Crystal & Space group & Case & experiment & Method & Remark & Result \\
\hline
Se₄Te₃Y₄ & C2/m, #12 & negative charge carriers (e⁻) & - & HSE06 with spin–orbit coupling & - & (PF/τ)_max (300 K) 29 ×10¹⁰ W/(m K² s); (PF/τ)_max (600 K) 53 ×10¹⁰ W/(m K² s); (PF/τ)_max (900 K) 63 ×10¹⁰ W/(m K² s) \\
chalcopyrite AgGaSe₂ & - & Se vacancy defect & - & r2SCAN+rVV10 with HSE06 band edges & - & (2+/0) charge transition level above the VBM 0.27 eV; (2+/0) charge transition level below the CBM 1.17 eV; (0/-) charge transition level above the VBM 1.08 eV; (0/-) charge transition level below the CBM 0.36 eV \\
dysprosium chromium germanide DyCr₂Ge₂ & I4/mmm, #139 & - & - & r2SCAN & - & average Bader charge of Dy 1.58 e; average Bader charge of Cr 0.48 e; average Bader charge of Ge -1.27 e \\
Cl₅FReTl₂ & I4mm, #107 & - & - & HSE06 & - & computed energy band gap 2.81 eV \\
Hf-Ti-Rh compound Hf₂TiRh₃ & P4/mmm, #123 & (110) slab, slab thickness = 8.7 Å & - & HSE06 & - & computed energy band gap 0.00 eV \\
Sc4Ir7Si6 & Im-3m & - & - & r2SCAN & - & phonon free energy at 50 K 41 meV per atom; phonon free energy at 100 K 38 meV per atom; phonon free energy at 200 K 23 meV per atom; phonon free energy at 298 K -2 meV per atom; phonon free energy at 600 K -118 meV per atom; phonon free energy at 1000 K -332 meV per atom \\
Sr2RuNbO6 & P63/mmc & - & - & r2SCAN+DMFT at 600 K, paramagnetic & - & maximum DMFT instantaneous local moment √⟨m_z²⟩ 1.25 μ_B; max. long-lived local moment mz (DMFT, PM phase) 0.00 μ_B \\
lanthanum nickel germanide LaNiGe₂ & Cmcm, #63 & (001) slab, terminated by LaNiGe₂ over LaNiGe₂ & - & r2SCAN & - & displacement of surface lanthanum atoms away from the middle of the slab -0.02 Å; displacement of surface nickel atoms away from the middle of the slab -0.13 Å \\
InPS₄ & I4̄, #82 & uniaxial strain ε = +0.5% along [001] & unstrained InPS4 (I-4): refractive index = 2.4518 (at 577 nm, along c) & HSE06+BSE & - & binding energy of the lowest zero-momentum exciton 0.384 eV; index of refraction at 589 nm (excitons included) 2.578 \\
calcium nitride Ca₃N₂ & R3̄c, #167 & negative charge carriers (e⁻) & - & HSE06 with spin–orbit coupling & - & absolute Seebeck coefficient S(T = 300 K) at doping level N = 1e+18 cm⁻³ -335 μV K⁻¹; absolute Seebeck coefficient S(T = 300 K) at doping level N = 1e+19 cm⁻³ -153 μV K⁻¹; absolute Seebeck coefficient S(T = 300 K) at doping level N = 1e+20 cm⁻³ -43 μV K⁻¹ \\
X2-O₅SiY₂ & - & holes & - & r2SCAN with spin–orbit coupling & - & (PF/τ)_max (300 K) 11 ×10¹⁰ W/(m K² s) \\
Co₃O₂₀P₆ & C222₁, #20 & - & - & r2SCAN+U shifted to the HSE06 gap & - & computed energy difference ΔE (absorption onset minus band gap) 0.05 eV; E_onset (direct absorption, α = 10/μm) 1.65 eV; linear absorption coefficient (direct transitions, 589 nm) 19 per μm; ideal solar cell efficiency for a 0.5 μm thick absorber with direct absorption only 29.9 % \\
tetragonal AgCl₂Cs & - & - & - & LAK & - & computed min. direct gap 3.309 eV \\
GeO₄Rh & Cmmm, #65 & uniaxial strain ε = +1% along [010] & - & vdW-DF3-opt1 & - & density of states within about 0.2 eV of the Fermi energy 0.496 states/eV per atom; ΔE vs. the undeformed cell 1.652 meV per atom; uniaxial stress (tension positive) 5.040 GPa \\
O₆Sr₃Te & P1̄, #2 & - & - & r2SCAN & - & electron density-of-states effective mass 0.52 m₀; effective density of states in the conduction band at 300 K 9.3e+18 per cm³; energy separation between the two lowest conduction bands 0.52 eV; hole effective mass mh* 22 m₀; hole density-of-states effective mass 13 m₀; effective DOS Nv (T = 300 K) 1.2e+21 per cm³ \\
Mn-Pt-Cu compound MnPtCu₂ & I4/mmm, #139 & ↑↑ spin arrangement & - & r2SCAN-L & - & net magnetization 1.06 μ_B/atom \\
tetragonal InLiO₂ & - & interstitial H & - & r2SCAN, against HSE06's band edges & - & formation energy of interstitial H⁺ with the Fermi level at the valence band maximum (H₂ gas reference) -1.54 eV \\
C₁₅H₉I₂N & P1̄, #2 & - & - & r2SCAN+rVV10 & - & electron occupation of the 5p subshell per iodine atom 4.9; centroid of the occupied I 5p PDOS (E_VBM = 0) -1.47 eV \\
Ga2V3O8 & C2/c & - & - & r2SCAN+U shifted to the HSE06 gap & - & index of refraction along b at a wavelength of 589 nm 2.18; refractive index n at 43° from [100] (λ = 589 nm) 2.24; refractive index (589 nm, 43° from c) 2.62 \\
lithium calcium yttrium bromide LiCaYBr₆ & P3̄1c, #163 & O-for-Br substitution, growth conditions giving the lowest defect formation energy & - & r2SCAN+rVV10 with HSE06 band edges & - & defect formation energy at mid-gap 1.57 eV \\
AuN₂Te & P1̄, #2 & - & - & HSE06 with spin–orbit coupling & - & 600 K thermoelectric power (TEP) without doping -99 μV K⁻¹; 900 K thermoelectric power (TEP) without doping -92 μV K⁻¹ \\
gold gallium oxide Au₃GaO₆ & C2/m, #12 & temperature: 300 & - & Boltzmann equation in PET-MAD, on a structure that the potential relaxed and DFT didn't & - & average lattice thermal conductivity at 300 K from the Boltzmann transport equation with a machine-learned potential 14.74 W/(m·K); κph at 300 K along the most thermally conductive direction, from the BTE using a machine learning potential (MLP) 22.18 W/(m·K); Boltzmann-transport lattice thermal conductivity κl along the poorest-conducting direction at 300 K from a machine-learned force field 5.30 W/(m·K); κph anisotropy ratio (max/min, 300 K, MLFF + BTE) 4.18; average lattice thermal conductivity without isotope scattering at 300 K from the Boltzmann transport equation with a machine-learned interatomic potential 14.76 W/(m·K); mean ratio of phonon linewidth to phonon frequency at 300 K from the Boltzmann equation with MLIP force constants 1.29 % \\
magnesium gallium tin nitride MgGa₂SnN₄ & I4̄2m, #121 & gap: HSE06, wavelength: 532, thickness: 500 & - & r2SCAN & - & computed Kane energy at the minimum direct band gap 6.22 eV \\
Pb(001) coating on SnO₂(101) (rutile structure) & - & - & - & r2SCAN+rVV10 & this method failed a lab check: a work of adhesion's change between two substrates & work of separation 1.01 J/m2; min(W_sep, 2γ_metal) 0.93 J/m2; Young–Dupré contact angle 0 ° \\